DFT results

Formula; Symmetry; Method; Remark; Result
Li2BaS2; I4/mmm, no. 139; r2SCAN+rVV10, harmonic; -; "edge wavenumber ratio ν_high/ν_low for the first gap in the r2SCAN lattice vibration spectrum (1 in the absence of a gap) 1.14; vibrational zero-point energy at the r²SCAN level 45.5 meV atom⁻¹; S_vib(298 K, r2SCAN) 136.0 J/(mol K)"
Ni2PtCu3; R-3m; r2SCAN meta-GGA; -; "energy above the convex hull 64 meV atom⁻¹; atomisation energy per atom 4.49 eV atom⁻¹; N(EF) 0.69 per eV per atom; γ_bare 9.72 mJ/(mol K²); mass density 11.7 g/cm³; spin-orbit-corrected formation energy per atom -0.038 eV atom⁻¹"
MnAu3Al; Cmcm; r2SCAN meta-GGA; -; "energy above the convex hull 7 meV atom⁻¹; atomisation energy per atom 3.76 eV atom⁻¹; N(EF) 0.26 per eV per atom; γ_bare 3.00 mJ/(mol K²); mass density 13.61 g/cm³; spin-orbit-corrected formation energy per atom -0.357 eV atom⁻¹"
BaMg3Ag2; C2/m, no. 12; r2SCAN meta-GGA; -; "energy above the convex hull 33 meV atom⁻¹; atomisation energy per atom 2.32 eV atom⁻¹; N(EF) 0.50 per eV per atom; γ_bare 7.02 mJ/(mol K²); mass density 4.46 g/cm³"
ZrRh3Ga2; P-3m1, no. 164; r2SCAN meta-GGA; -; "energy above the convex hull 31 meV atom⁻¹; atomisation energy per atom 5.46 eV atom⁻¹; N(EF) 0.62 per eV per atom; γ_bare 8.76 mJ/(mol K²); mass density 10.02 g/cm³"
CaLa4Ir2; Ima2, no. 46; r2SCAN meta-GGA; -; "energy above the convex hull 104 meV atom⁻¹; atomisation energy per atom 5.06 eV atom⁻¹; N(EF) 0.89 per eV per atom; γ_bare 14.77 mJ/(mol K²); mass density 7.04 g/cm³; spin-orbit-corrected formation energy per atom -0.463 eV atom⁻¹"
amorphous Ge18Se48Te34; -; r2SCAN+rVV10; a learned potential made the glass; "vibrational entropy S_vib at 300 K 5.35 k_B per atom; zero-point energy per atom 23.8 meV atom⁻¹"
SrCaPt2Ga4; Amm2, no. 38; r2SCAN meta-GGA; -; "energy above the convex hull 29 meV atom⁻¹; atomisation energy per atom 4.14 eV atom⁻¹; N(EF) 0.40 per eV per atom; γ_bare 7.52 mJ/(mol K²); mass density 8.06 g/cm³; spin-orbit-corrected formation energy per atom -0.808 eV atom⁻¹"
Ti5TaCo4; P4/mmm, no. 123; PBEsol+DMFT; -; linear specific heat coefficient γ 44.91 mJ/(mol K²)
NiPt8Au2; C2/m, no. 12; r2SCAN meta-GGA; -; "energy above the convex hull 40 meV atom⁻¹; atomisation energy per atom 5.18 eV atom⁻¹; N(EF) 0.94 per eV per atom; γ_bare 24.3 mJ/(mol K²); mass density 19.75 g/cm³; spin-orbit-corrected formation energy per atom 0.005 eV atom⁻¹"
Ti8AgAuGa6; I4/mmm; PBEsol+DMFT; -; linear specific heat coefficient γ 40.58 mJ/(mol K²)
CoIrSe6; P-1, no. 2; r2SCAN meta-GGA; -; "energy above the convex hull 82 meV atom⁻¹; atomisation energy per atom 3.58 eV atom⁻¹; N(EF) 0.07 per eV per atom; γ_bare 1.28 mJ/(mol K²); mass density 7.62 g/cm³; spin-orbit-corrected formation energy per atom -0.205 eV atom⁻¹"
ZrFe4Al8; I4/mmm, no. 139; r2SCAN meta-GGA; -; "energy above the convex hull 0.0 meV atom⁻¹; atomisation energy per atom 4.46 eV atom⁻¹; N(EF) 0.42 per eV per atom; γ_bare 12.7 mJ/(mol K²); mass density 4.81 g/cm³"
CsNdS2; P63/mmc, no. 194; r2SCAN+rVV10; -; "vib. entropy (50 K) 23.2 J/(mol K); vib. entropy (100 K) 60.0 J/(mol K); vib. entropy (200 K) 115.6 J/(mol K); vib. entropy (298 K) 152.4 J/(mol K); vib. entropy (600 K) 220.4 J/(mol K); vib. entropy (1000 K) 270.8 J/(mol K)"
PdIn; Pm-3m; r2SCAN meta-GGA; -; "orientation-averaged linear thermal expansion coefficient αL(300 K) 18.85 ppm/K; Grüneisen parameter at 300 K 3.225; isobaric heat capacity at 300 K 51.84 J/(mol K); entropy S at T = 298.15 K 89.90 J/(mol K)"
TiO(SO4)·H2O; P212121; r2SCAN meta-GGA; -; "constant-volume heat capacity (Cv, 50 K) 25 J/(mol K); constant-volume heat capacity (Cv, 100 K) 62 J/(mol K); constant-volume heat capacity (Cv, 200 K) 114 J/(mol K); constant-volume heat capacity (Cv, 298 K) 148 J/(mol K); constant-volume heat capacity (Cv, 600 K) 198 J/(mol K); constant-volume heat capacity (Cv, 1000 K) 221 J/(mol K)"